Compound; Symmetry; Functional; Result
Cu3P11; Cm; r2SCAN; second-order elastic constant C46 -6.3 GPa
TiV(PO4)2; P1; r²SCAN+U; "second-order elastic constant C45 -4.9 GPa; second-order elastic constant C46 4.2 GPa; second-order elastic constant C56 0.9 GPa"
Ca6Au5; Immm; r2SCAN; "second-order elastic constant C11 70.2 GPa; second-order elastic constant C12 34.4 GPa; second-order elastic constant C13 37.4 GPa; second-order elastic constant C22 75.8 GPa; second-order elastic constant C23 30.5 GPa; second-order elastic constant C33 69.0 GPa"
FeNiAs4; P2/m; r2SCAN; "second-order elastic constant C11 253 GPa; second-order elastic constant C12 124 GPa; second-order elastic constant C13 50.7 GPa; second-order elastic constant C22 148 GPa; second-order elastic constant C23 59.9 GPa; second-order elastic constant C33 313 GPa"
Na5P3O10; C2/c; r2SCAN; "second-order elastic constant C44 25.5 GPa; second-order elastic constant C55 30.7 GPa; second-order elastic constant C66 24.0 GPa; second-order elastic constant C15 21.7 GPa; second-order elastic constant C25 -3.4 GPa; second-order elastic constant C35 6.5 GPa"
MgSiP2; Pna21; r2SCAN; "second-order elastic constant C44 39.0 GPa; second-order elastic constant C55 27.5 GPa; second-order elastic constant C66 43.9 GPa"
Y3AlTe6; Cmc21; r²SCAN+rVV10; "second-order elastic constant C11 94.6 GPa; second-order elastic constant C12 28.0 GPa; second-order elastic constant C13 27.9 GPa; second-order elastic constant C22 78.5 GPa; second-order elastic constant C23 20.9 GPa; second-order elastic constant C33 87.5 GPa"
SrCr2F6; C2/m; r²SCAN+U; "second-order elastic constant C11 75.4 GPa; second-order elastic constant C12 42.4 GPa; second-order elastic constant C13 47.5 GPa; second-order elastic constant C22 110 GPa; second-order elastic constant C23 46.7 GPa; second-order elastic constant C33 57.9 GPa"
LuBiO3; R3c; r2SCAN; "second-order elastic constant C11 132 GPa; second-order elastic constant C12 63.1 GPa; second-order elastic constant C13 19.3 GPa; second-order elastic constant C33 86.2 GPa; second-order elastic constant C44 29.6 GPa; second-order elastic constant C14 15.6 GPa"
K14Fe4O13; P21/c; r²SCAN+U; second-order elastic constant C46 -1.6 GPa
NdVO4; I41/amd; r2SCAN; "second-order elastic constant C11 230 GPa; second-order elastic constant C12 39.4 GPa; second-order elastic constant C13 81.2 GPa; second-order elastic constant C33 309 GPa; second-order elastic constant C44 41.5 GPa; second-order elastic constant C66 9.8 GPa"
Y2As4O9; P-1; r2SCAN; "second-order elastic constant C45 -0.2 GPa; second-order elastic constant C46 4.7 GPa; second-order elastic constant C56 -4.5 GPa"